Computed values

[r2SCAN meta-GGA] GaAl₄P₄As (space group #160): unit-cell volume (hexagonal axes, 30 atoms) = 626.8 Å³
[DFT (PBEsol)] LaZnPb (space group #186): unit-cell volume = 154.0 Å³, number of atoms in the cell = 6
[HSE06 hybrid DFT] BeB₂C₂ (space group #59): unit-cell volume = 154.4 Å³, number of formula units Z = 4, volume per atom = 7.720 Å³
[r2SCAN+U] K₂CeMnO₄ (space group #13): unit-cell volume = 247.0 Å³, number of atoms in the cell = 16